| Formula | Space group | Functional | Remark | c-axis lattice thermal conductivity at 300 K [W m⁻¹ K⁻¹] |
|---|---|---|---|---|
| RhKO2 | R-3m, rhombohedral | GGA-PBEsol | doubtful: two programs disagree under PBEsol | 10.74 |